Simulation summary

monoclinic Mg4O9W2 in C2/c; HSE; electronic part of the relative permittivity (ε_el) 3.91; index of refraction (n) 1.98; n_max − n_min 0.085; reflectance in the transparent region below the gap 0.108; electronic polarizability 18.9 Å³ per formula unit
Zr2Pt9In in P4/mmm; r²SCAN; ρλ along the worst axis 31.6 ×10⁻¹⁶ Ω m²
tetragonal barium metaniobate in P4/m; r²SCAN + spin-orbit coupling; spin-splitting energy ΔE (VB) 0.00 meV; linear-in-k valence-band spin-splitting parameter 0.00 eV Å; conduction-band spin splitting 0.00 meV; CB spin-splitting coefficient α 0.00 eV Å
tetragonal CuLa2N2 in I4/mmm; r²SCAN (remark: metallic, and in good metals electrons carry most of the heat); electronic contribution to the thermal conductivity at 300 K (Wiedemann–Franz law) 33 W m-1 K-1; bulk-to-shear modulus ratio 1.84; longitudinal sound velocity 5.21 km s⁻¹; transverse speed of sound 2.92 km s⁻¹; average elastic wave velocity v_m 3.25 km s⁻¹; Θ_D 374 K; minimum lattice thermal conductivity 0.92 W m-1 K-1
(0001) hexagonal InSc2 surface in P63/mmc, Sc-terminated, with ScIn beneath and, on the other side, ScIn-terminated, with Sc beneath; r²SCAN; surface energy averaged over both terminations 1.33 J/m²; azimuthally averaged mean surface stress (tensile > 0) 0.8 N/m
monoclinic MgPdSr in P21/c; r²SCAN; ΔE_f -0.5 eV atom⁻¹
hexagonal Sc4Se3Tl in P63/mmc; r²SCAN+rVV10; rigidity modulus 44 GPa; E-modulus 112 GPa
rhombohedral La3PuRb4Se8 in R-3m; r²SCAN+rVV10 shifted to the HSE06 gap; computed E_onset − E_g 0.30 eV; photon energy hν at the 10 per micron onset of direct absorption 3.82 eV; absorption coefficient at 589 nm from direct transitions 0.00 per μm; theoretical maximum power conversion efficiency of a 0.5 μm thick solar cell from direct absorption 4.4 %
rhombohedral manganese titanate in R3c; r²SCAN+U; average manganese spin moment with its induced spin polarisation included 5 μB
monoclinic Ag3F9Hf in Cc; r²SCAN; first-neighbor distance r(Hf–F) 1.98 angstrom; first-neighbor distance r(Ag–F) 2.06 angstrom
orthorhombic FeIr2 in Cmcm; r²SCAN; elastic modulus c11 417 GPa; elastic modulus c12 207 GPa; elastic modulus c13 237 GPa; elastic modulus c22 418 GPa; elastic modulus c23 207 GPa; elastic modulus c33 403 GPa
cubic MoTiVW in F-43m; r²SCAN; average QTAIM charge of Ti 1.16 e; average QTAIM charge of V 0.54 e; average QTAIM charge of W -1.00 e; average QTAIM charge of Mo -0.70 e
(10-10) hexagonal Al5Rh2 surface in P63/mmc, terminated by half a plane of Al, with Al beneath; r²SCAN; scalar surface stress ½ Tr f (positive if tensile) 2.3 N/m
orthorhombic SeSi2 in Cmcm, Br incorporated on the Se sublattice (BrSe); r²SCAN+rVV10 with HSE06 band edges; ZPL for capture of a valence-band hole (initial charge state 0) 0.32 eV; lattice relaxation energy for hole capture by the 0 charge state 0.35 eV; average vibrational quantum for hole capture by a center of charge 0 25 meV; HR factor S, lower limit (h⁺ capture, charge state 0) 14.3; classical barrier for nonradiative hole capture in charge state 0 0.00 eV
orthorhombic Bi4PdPtSr2 in Amm2; r²SCAN+rVV10; mean atoms-in-molecules (AIM) basin volume for Sr 21.8 Å3; mean atoms-in-molecules (AIM) basin volume for Pd 24.2 Å3; mean atoms-in-molecules (AIM) basin volume for Pt 27.9 Å3; mean atoms-in-molecules (AIM) basin volume for Bi 34.5 Å3
sinoite (disilicon dinitride oxide), vacancy on the Si sublattice (VSi); PBE0 (remark: the host may rearrange around v_Si(-2); v_Si(-3) may not be converged; v_Si can rearrange into a lower defect); ε(2-/3-) − E_v 4.19 eV
Ga2BiAs in I-42d; r²SCAN+rVV10; perceptual lightness L* 72; color coordinate a* 1; b* 3; chroma in the CIE L*a*b* colour space 4
monoclinic Cl12HgMn5 in C2/m; HSE; magnitude of the largest Mn magnetic moment within atomic spheres 4.52 μB
rhombohedral barium hexafluorosilicate in R-3m, +3% uniaxial deformation along [0001]; HISS (remark: without LO-TO splitting); highest optical phonon frequency at Γ 732 1/cm
monoclinic N4Sc2YZr in P2/m; r²SCAN; average QTAIM charge of Y 1.88 e; average QTAIM charge of Sc 1.84 e; average QTAIM charge of Zr 2.15 e; average QTAIM charge of N -1.93 e
monoclinic Pt5Sn in C2/m; TPSS; DOS near E_F (about ±0.4 eV) 0.785 states/eV per atom
(1 1 0) tetragonal Al4Co5Ta surface in P4/mmm, 7.9 Å thin film; mBEEF; E_vac − E_F 4.8 eV
tetragonal Ir4La6Pd in I-42m; r²SCAN; average QTAIM charge of La 1.31 e; average QTAIM charge of Ir -1.75 e; average QTAIM charge of Pd -0.88 e
rhombohedral H2HfTe in R-3m; r²SCAN+rVV10; V/N 15 Å³/atom
NiAl(110) [Pm-3m]/CuGaO2(01-12) [R-3m] interface; r²SCAN+rVV10 with HSE06 band edges (remark: this method failed a lab check: a barrier's change between two metals on one substrate); Φ_Bn 0.89 eV; Φ_Bp 1.55 eV
orthorhombic AsPS4Sc6 in Pmmm, 1:1 superlattice; PET-OMat-S (machine-learned potential); ΔE_f -1.8 eV atom⁻¹
amorphous Sn0.39Zn0.3In0.16Ge0.15O1.62; r²SCAN+rVV10 (remark: a learned potential made the glass); density 6.005 g/cc; E-modulus 100.984 GPa; ⟨CN_cation⟩ 5.139; average bond length d_avg 2.025 angstrom; energy of formation -1.712 eV atom⁻¹
cubic CoRhScZr in F-43m; r²SCAN; intraband plasma frequency 4.07 eV; root mean square (RMS) electron velocity on the Fermi surface 5.37 ×10⁵ m/s; ρλ 16.6 ×10⁻¹⁶ Ω m²; current spin polarization 88 %
La3Rh4Ge4 in Immm, +3% biaxial strain in the (001) plane; GGA-PBEsol; V/N 21 Å³/atom
tetragonal Ag2BeGeS4 in I-4, carriers: holes; HSE; HSE06 hole effective mass along the lightest direction 1.10 m0; m_h* in the heaviest direction (HSE06) 1.23 m0; assured valence-band density of states effective mass at the HSE06 level 1.21 m0; hole Fermi surface complexity factor (HSE06) 1.9; assured HSE06 complexity factor for holes 1.3; smallest HSE06 direct gap between the top two valence bands near the band edge 0.26 eV
ErCu3O2(SeO3)2Cl in Pmmn; r²SCAN+U (remark: 4f levels left out); E_hull 0.0 meV atom⁻¹; density 5.49 g/cc; total magnetization excluding 4f moments 3 μB per formula unit
monoclinic AsBaS4Tl in P21/m, 300 K; r²SCAN+rVV10; phonon thermal conductivity 0.48 W m-1 K-1; isotopically pure lattice thermal conductivity 0.48 W m-1 K-1; κ_L at 100 nm grain size 0.41 W m-1 K-1; lattice component of thermal diffusivity 0.34 mm²/s; volumetric specific heat at constant volume 1.39 MJ/(m³ K); heat-capacity-weighted anharmonic phonon linewidth as a percentage of frequency 6.0